Ti6MoCu (space group I4/mmm, no. 139) by PBEsol => unit cell volume (16 atoms) 249.2 Å³
Nd2N (space group R-3m, no. 166) by vdW-DF-cx => volume of the unit cell (hexagonal axes) 211.5 Å³, number of atoms in the cell 9, volume per atom 23.50 Å³
Zr3N (space group R-3c, no. 167) by r2SCAN => conventional cell volume (hexagonal axes) 438.0 Å³, number of formula units Z 6
Li3GdSi2 (space group P-3m1, no. 164) by r2SCAN => unit cell volume (6 atoms) 107.9 Å³, volume per atom 17.99 Å³
CoCrVO7 (space group P-1) by r2SCAN+U => volume of the conventional unit cell (20 atoms) 271.4 Å³
Rb2CoSi3O9 (space group P63/m, no. 176) by r2SCAN => unit-cell volume (30 atoms) 386.7 Å³
Ga5AlP6 (space group P3m1, no. 156) by PBEsol => volume of the unit cell 241.7 Å³, number of atoms in the cell 12, volume per atom 20.14 Å³
NiAs-type niobium monosulfide by r2SCAN+SOC => conventional cell volume 62.43 Å³, number of formula units Z 2